{"formula": "C14H8S2", "sg": "No. 14", "case": "under 8 GPa pressure", "xc": "DD-RSH-CAM", "theoretical E_g [eV]": 3.16}
{"formula": "orthorhombic AgAlO2", "xc": "r2SCAN meta-GGA", "ferroelectric switching barrier (upper bound) [meV atom⁻¹]": 64.7, "polar well depth ΔE per atom (upper bound) [meV atom⁻¹]": 64.7, "energy difference ΔE (non-polar reference minus polar structure) [meV atom⁻¹]": 64.7}
{"formula": "BaAg2Te2", "sg": "No. 2", "xc": "r²SCAN+rVV10", "principal component of the electric field gradient at the barium site [×10²¹ V/m²]": 3.14, "quadrupole asymmetry parameter for barium": 0.22, "magnitude of the Ba quadrupole coupling constant [MHz]": 17.9, "maximum barium nuclear quadrupole resonance (NQR) frequency [MHz]": 9.05}
{"formula": "MgP2", "sg": "No. 14", "xc": "r2SCAN meta-GGA", "shallow-donor binding energy in the hydrogenic effective-mass approximation [meV]": 87.6, "hydrogenic donor radius [angstrom]": 9.8, "static permittivity ε_s in the screened Coulomb potential of a point charge": 8.4}
{"formula": "GeSb2Te4", "sg": "No. 160", "case": "free carriers (electrons)", "xc": "r²SCAN + spin-orbit coupling", "remark": "The undoped crystal's own electrons and holes change the coefficient by 10 μV/K or more up to 10¹⁹ per cm³ at 300 K, up to 10²⁰ at 600 K and up to 10²⁰ at 900 K, and the second set's often at heavier doping and lower temperature too. Those values, of which some even have their sign reversed, hang on the overlap, and on giving electrons and holes the same relaxation time. r2SCAN can close a real gap. HSE06 gives these bands no gap", "thermoelectric power at 900 K and a carrier density of 1e+18 cm⁻³ [μV/K]": 21, "thermoelectric power at 900 K and a carrier density of 1e+19 cm⁻³ [μV/K]": 14, "thermoelectric power at 900 K and a carrier density of 1e+20 cm⁻³ [μV/K]": -59, "thermoelectric power at 900 K and a carrier density of 1e+21 cm⁻³ [μV/K]": -123}
{"formula": "SrTeO3", "sg": "Pbcn", "xc": "HSE06 hybrid DFT", "E_f [eV atom⁻¹]": -1.94}
{"formula": "ScSe2", "sg": "No. 12", "xc": "r²SCAN + spin-orbit coupling", "remark": "The undoped crystal's own electrons and holes change the coefficient by 10 μV/K or more up to 10¹⁸ per cm³ at 900 K, and the second set's often at heavier doping and lower temperature too. Those values hang on the gap, and on giving electrons and holes the same relaxation time. r2SCAN usually makes a gap too narrow. HSE06 gives these bands a gap of 1.90 eV", "Seebeck coefficient S of the undoped material in its most conductive direction at 900 K [μV/K]": -300, "undoped Seebeck coefficient along the second-best conducting direction at 900 K [μV/K]": -65, "Seebeck coefficient S of the undoped material at 900 K along the principal axis of lowest conductivity [μV/K]": 26}
{"formula": "BaNiTiS3", "sg": "No. 63", "xc": "r2SCAN meta-GGA", "magnitude of the Ni quadrupole coupling constant [MHz]": 1.18, "maximum nickel nuclear quadrupole resonance (NQR) frequency [MHz]": 0.622, "principal component of the electric field gradient at the titanium site [×10²¹ V/m²]": -2.23, "quadrupole asymmetry parameter for titanium": 0.46, "magnitude of the Ti quadrupole coupling constant [MHz]": 13.3, "maximum titanium nuclear quadrupole resonance (NQR) frequency [MHz]": 2.79}
{"formula": "Mg3HfAu4", "sg": "P4/mmm", "case": "(110) surface, 11.4 Å film", "xc": "MS-PBEl", "theoretical E_g [eV]": 0.00}
{"formula": "IrSbP", "sg": "No. 14", "case": "V(Sb) center, growth conditions giving the lowest defect formation energy", "xc": "r²SCAN with HSE06 band edges", "formation energy at the VBM for charge state +1 [eV]": 3.02, "formation energy at the VBM for charge state 0 [eV]": 3.26, "formation energy at the VBM for charge state -1 [eV]": 4.01, "formation energy at the VBM for charge state -2 [eV]": 5.00, "formation energy at the VBM for charge state -3 [eV]": 6.28}
{"formula": "Be5Te3Se2", "sg": "No. 119", "xc": "r2SCAN meta-GGA", "electron band mass [m_e]": 0.44}
{"formula": "MgPt4P6", "sg": "C2/c", "xc": "r2SCAN meta-GGA", "⟨q_Bader⟩(Mg) [e]": 1.65, "⟨q_Bader⟩(Pt) [e]": -0.50, "⟨q_Bader⟩(P) [e]": 0.06}